Rh<sub>2</sub>LaP [Cmcm]
functional: DFT-r2SCAN
elastic constant (C11): 211 GPa
elastic constant (C12): 113 GPa
elastic constant (C13): 112 GPa
elastic constant (C22): 186 GPa
elastic constant (C23): 111 GPa
elastic constant (C33): 218 GPa

Mg2FeTaO6 [R3], at 600 K
functional: r2SCAN+U
frequency below which heat is carried in 100 nm grains (50%): 79 cm-1
frequency below which heat is carried in 100 nm grains (90%): 249 cm-1

BaPtAl4 [Pmma]
functional: DFT-r2SCAN
wavelength (dip in reflectance): 520 nm
reflectance (dip in reflectance): 52 %

gallium trifluoride (GaF<sub>3</sub>) [Pm-3m]
functional: DFT-HSE06
calculated band gap: 7.10 eV
experiment: GaF3 (R-3c): band gap 9.8 eV

In<sub>2</sub>ZnTe<sub>2</sub>Se<sub>2</sub> [C2]
functional: r2SCAN+rVV10 and r2SCAN
strongest infrared line: 193 cm-1
strongest infrared line's intensity: 248 km/mol
total infrared intensity: 1124 km/mol
highest polar longitudinal frequency: 217 cm-1

ZnCd<sub>5</sub>SeS<sub>3</sub>Te<sub>2</sub> [Cm], biaxial ε<sub>∥</sub> = -1%, (010) plane
functional: PET-OMAD-S (machine-learned potential)
lowest optical phonon at the zone centre (negative if imaginary): 24.97 cm⁻¹

BiGa<sub>5</sub>P<sub>4</sub> [P3m1]
functional: r2SCAN+rVV10
volume: 21.3 Å³/atom

Cu3Al4Si4 [Ibam], (170) surface
functional: DFT-PBEsol
surface energy: 1.08 J/m2

strontium orthoplumbate (Sr<sub>2</sub>PbO<sub>4</sub>) [Pbam]
functional: DFT-r2SCAN
field gradient Vzz (Sr): -6.78 ×10²¹ V/m²
field gradient's asymmetry (Sr): 0.18
quadrupole coupling size (Sr): 50.0 MHz
highest NQR line (Sr): 8.31 MHz
field gradient Vzz (Pb): -30.1 ×10²¹ V/m²
field gradient's asymmetry (Pb): 0.70

CuMn2Fe3(PO4)6 [P1]
functional: r2SCAN+U
field gradient Vzz (Cu): 1.61 ×10²¹ V/m²
field gradient's asymmetry (Cu): 0.92
quadrupole coupling size (Cu): 8.55 MHz
highest NQR line (Cu): 4.84 MHz

CoSrSeO<sub>6</sub> [C2]
functional: r2SCAN + spin-orbit coupling
orbital moments (spins along [1 0 −0.58], Co): 0.003 μB
orbital moments (spins along b, Co): 0.033 μB

(001) double perovskite Sc<sub>2</sub>MnNiO<sub>6</sub> surface, outermost layer a half layer of Sc<sub>2</sub>O<sub>2</sub>, subsurface O, from the bulk band edges
functional: r2SCAN+U
surface electron affinity: 2.83 eV